{"compound": "Cr-Rh compound Cr8Rh", "space_group": "I4/mmm", "method": "r2SCAN", "distance to the convex hull [meV/atom]": 54, "cohesive energy [eV per atom]": 3.68, "Fermi-level density of states [per eV per atom]": 0.64, "Sommerfeld constant without mass enhancement [mJ/(mol K²)]": 13.59, "volumetric mass density [g/cc]": 7.25}
{"compound": "titanium molybdenum silicide (TiMoSi)", "space_group": "Pnma", "method": "r2SCAN", "distance to the convex hull [meV/atom]": 0.0, "cohesive energy [eV per atom]": 5.65, "Fermi-level density of states [per eV per atom]": 0.46, "Sommerfeld constant without mass enhancement [mJ/(mol K²)]": 3.27, "volumetric mass density [g/cc]": 6.29}
{"compound": "BaVNiAs2", "space_group": "I-4m2", "system": "on the lattice of BaVNiP2", "method": "PBEsol+DMFT", "Sommerfeld parameter γ [mJ/(mol K²)]": 33.295}
{"compound": "scandium aluminum nitride (Sc2AlN3)", "space_group": "Pmmn", "method": "PBEsol", "linear CTE α_avg (300 K) [ppm/°C]": 9.005, "thermodynamic Grüneisen parameter γth at 300 K": 2.047, "molar heat capacity at constant pressure and 300 K [J/(mol K)]": 111.78, "entropy at 298.15 K [J/(mol K)]": 88.44}
{"compound": "potassium neptunium sulfide (KNpS3)", "space_group": "Pm-3m", "method": "r2SCAN+rVV10", "distance to the convex hull [meV/atom]": 186, "cohesive energy [eV per atom]": 4.47, "Fermi-level density of states [per eV per atom]": 0.42, "Sommerfeld constant without mass enhancement [mJ/(mol K²)]": 4.95, "volumetric mass density [g/cc]": 4.53, "formation energy per atom including spin-orbit coupling [eV per atom]": -1.476}
{"compound": "Cr-Fe-Ir compound Cr4FeIr4", "space_group": "Imm2", "method": "PBEsol+DMFT", "Sommerfeld parameter γ [mJ/(mol K²)]": 36.756}
{"compound": "Ca2LiSiN3", "space_group": "P2_1/c", "method": "r2SCAN", "vibrational entropy S_vib at T = 50 K [J/(mol K)]": 4.9, "vibrational entropy S_vib at T = 100 K [J/(mol K)]": 24.5, "vibrational entropy S_vib at T = 200 K [J/(mol K)]": 73.5, "vibrational entropy S_vib at T = 298 K [J/(mol K)]": 117.6, "vibrational entropy S_vib at T = 600 K [J/(mol K)]": 219.1, "vibrational entropy S_vib at T = 1000 K [J/(mol K)]": 303.1}
{"compound": "WN (tungsten mononitride)", "space_group": "Pnma", "method": "PET-OMAD-S (machine-learned potential)", "lowest optical-branch frequency at the BZ center (negative for an imaginary mode) [cm⁻¹]": 123.5, "linear CTE α_avg (300 K) [ppm/°C]": 6.103, "thermodynamic Grüneisen parameter γth at 300 K": 1.991, "molar heat capacity at constant pressure and 300 K [J/(mol K)]": 38.68, "entropy at 298.15 K [J/(mol K)]": 39.66}
{"compound": "Al2Te2Se", "space_group": "Imm2", "method": "r2SCAN+rVV10", "vibrational entropy S_vib at T = 50 K [J/(mol K)]": 29.0, "vibrational entropy S_vib at T = 100 K [J/(mol K)]": 71.0, "vibrational entropy S_vib at T = 200 K [J/(mol K)]": 133.5, "vibrational entropy S_vib at T = 298 K [J/(mol K)]": 177.5, "vibrational entropy S_vib at T = 600 K [J/(mol K)]": 260.5, "vibrational entropy S_vib at T = 1000 K [J/(mol K)]": 323.5}
{"compound": "ThOs2", "space_group": "Fd-3m", "method": "r2SCAN", "distance to the convex hull [meV/atom]": 9, "cohesive energy [eV per atom]": 7.64, "Fermi-level density of states [per eV per atom]": 0.77, "Sommerfeld constant without mass enhancement [mJ/(mol K²)]": 5.40, "volumetric mass density [g/cc]": 17.87, "formation energy per atom including spin-orbit coupling [eV per atom]": -0.291}
{"compound": "calcium iridium boride (Ca3Ir2B)", "space_group": "C2/c", "method": "r2SCAN", "distance to the convex hull [meV/atom]": 15, "cohesive energy [eV per atom]": 4.96, "Fermi-level density of states [per eV per atom]": 0.41, "Sommerfeld constant without mass enhancement [mJ/(mol K²)]": 5.82, "volumetric mass density [g/cc]": 6.51, "formation energy per atom including spin-orbit coupling [eV per atom]": -0.494}
{"compound": "yttrium platinum silicide (YPt3Si)", "space_group": "I4mm", "method": "r2SCAN", "distance to the convex hull [meV/atom]": 0.0, "cohesive energy [eV per atom]": 6.33, "Fermi-level density of states [per eV per atom]": 0.44, "Sommerfeld constant without mass enhancement [mJ/(mol K²)]": 5.15, "volumetric mass density [g/cc]": 13.26, "formation energy per atom including spin-orbit coupling [eV per atom]": -1.140}